First-principles data

1. La4Sc in R-3m: PBEsol wavenumber of the lowest-lying optical phonon at the Brillouin zone centre (negative if imaginary) 31.96 1/cm
2. TiIrCu in Cmcm, No. 63, P = 7.5 GPa: PBEsol density of electronic states g(E) within roughly 0.2 eV on either side of the Fermi level 0.502 states/eV per atom
3. K3NpF6 in P21/c: r²SCAN+U absolute local spin moment on Np including SOC 3.31 Bohr magnetons, net spin moment μS from a spin-orbit calculation 3.89 μB per formula unit
4. YMo2Fe5Co5 in P-1, No. 2: r²SCAN 4d-projected electron count per Y site in the occupied bands 2.3, occupied Y 4d band center relative to the Fermi level -2.58 eV, 4d-projected electron count per Mo site in the occupied bands 5.4, occupied Mo 4d band center relative to the Fermi level -2.88 eV, 3d-projected electron count per Fe site in the occupied bands 6.7, occupied Fe 3d band center relative to the Fermi level -2.88 eV